B1 Ba2 Ca1 N3 (space group P4/mmm) / DFT (r2SCAN) / magnetic moment per atom 0.00 μ_B/atom
S4 Se1 Sr2 V1 (space group P-1) / r²SCAN+rVV10 / formation enthalpy -1.60 eV per atom
strontium nitride hydride (space group R-3m) / DFT (r2SCAN) / mass per unit volume 3.99 g/cm³ / energy relative to competing phases -33 meV per atom / cohesive energy (E_coh) 3.44 eV per atom
Mo2 Si6 W1 (space group I4/mmm) / DFT (r2SCAN) / mass per unit volume 7.51 g/cm³ / energy relative to competing phases 0 meV per atom / cohesive energy (E_coh) 5.67 eV per atom / D(E_F) 0.07 per eV per atom
rock-salt TiC (space group Fm-3m), +2.25% shear strain between [110] and [001] / GFN1-xTB (tight binding) / strain energy per atom 2.155 meV per atom / tangential stress 3.117 GPa
zinc germanium nitride (space group R-3m) / mBJ / conduction-band effective mass 0.37 m₀
Ag1 Ba1 O2 (space group P4/mmm), wavelength: 633, thickness: 200 / PBEsol, for the best-conducting or the mean polarisation / energy of the lowest-lying plasmon mode for the most conducting or the mean polarization 2.27 eV / interband onset energy (interband ε₂ = 1, best-conducting or average polarisation) 0.98 eV
Ca3 N1 Ni1 (space group Pm-3m) / DFT (r2SCAN) / magnetic moment per atom 0.00 μ_B/atom